First-principles data

compound & space group & system & theory & remark & result \\
\hline
K2 Li1 Te2 & C2/m, monoclinic & - & r²SCAN & - & bandgap (r2SCAN, SOC not included) 1.53 eV \\
TiB2 on SiGe(001) & - & - & r²SCAN with HSE06 band edges & this method failed its lab check & Schottky barrier Φ$_{n}$ 0.59 eV; Schottky barrier Φ$_{p}$ 0.45 eV \\
Ni3Si & Pm-3m & - & WC & - & volume 10.4 A^3/atom \\
CrNiRuAl & F-43m & - & r²SCAN & - & log-log slope of magnetic moment versus volume 0.71; modulus of hydrostatic compression 205 GPa \\
Al1 Ba2 O6 Ta1 & Fm-3m, cubic & hole carriers & HSE06 + spin-orbit coupling & - & Seebeck coefficient at 600 K and a carrier concentration of 1e+18 cm⁻³ 817 μV K⁻¹; Seebeck coefficient at 600 K and a carrier concentration of 1e+19 cm⁻³ 619 μV K⁻¹; Seebeck coefficient at 600 K and a carrier concentration of 1e+20 cm⁻³ 421 μV K⁻¹; Seebeck coefficient at 600 K and a carrier concentration of 1e+21 cm⁻³ 226 μV K⁻¹ \\
Ag1 Ge2 Sb1 Te4 & Fmm2, orthorhombic & - & r²SCAN+rVV10 & - & average Ag Bader charge 0.20 e; average Ge Bader charge 0.41 e; average Sb Bader charge 0.54 e; average Te Bader charge -0.39 e \\
Y2Au3Zn2 & Cmcm & - & r²SCAN & - & density of states at the Fermi level 0.51 per eV per atom \\
Al4 Ir5 Mn1 & P4/mmm, tetragonal & - & GGA-PBEsol & - & computed band gap 0.00 eV \\
Cd1 Mg2 Se2 Te1 & Cmc2$_{1}$, orthorhombic & - & r²SCAN+rVV10 & - & bulk-to-shear modulus ratio 3.18; longitudinal elastic wave velocity (v$_{l}$) 3.96 km/s; shear-wave speed c$_{s}$ 1.86 km/s; mean sound speed 2.10 km/s; Debye temperature 204 K; κ$_{L}$,min 0.45 W/m·K \\
Ca1 La2 S4 & I-42d, tetragonal & temperature: 600 K & r²SCAN & - & percentage ratio of third-order to harmonic forces under classical thermal sampling 22; percentage share of four-phonon interactions in the scattering of heat-conducting phonons 15; wave-like tunneling share of κ$_{L}$ in percent 32 \\
Cu2 S2 Si1 Te2 Zn1(110) & C2, monoclinic & half a layer of Zn termination above Te, from the bulk band edges & HSE & - & surface IP 4.92 eV \\
Tl2NbSCl5 & I4mm & - & HSE & - & electron effective mass 1.59 m_e \\
KPt2Se3 & R-3m & - & r²SCAN & without LO-TO splitting & highest-frequency Γ mode without LO–TO splitting 225 cm⁻¹ \\
Bi1 Cl1 S2 Sr1 & C2/m, monoclinic & in the unit cell of CaBiS$_{2}$Cl & GGA-PBEsol & - & lowest zone-center optical phonon frequency (negative if imaginary) 27.06 cm⁻¹; orientationally averaged electronic relative permittivity ε$_{r}$,∞ 6.210; static refractive index n(0) averaged over directions 2.492 \\
Cl4 Cs1 O1 V1 & C2, monoclinic & - & r²SCAN+rVV10 & - & elastic stiffness C44 13.0 GPa; elastic stiffness C55 9.0 GPa; elastic stiffness C66 8.4 GPa; elastic stiffness C15 5.9 GPa; elastic stiffness C25 -1.7 GPa; elastic stiffness C35 -3.3 GPa \\
PtInTe4 & C2/m & - & r²SCAN+rVV10 & - & EFG tensor eigenvalue V$_{zz}$ for In 5.82 ×10²¹ V/m²; asymmetry parameter of the electric field gradient at In 0.37; In NQCC (absolute value) 109 MHz; highest nuclear quadrupole resonance frequency of indium 17.9 MHz \\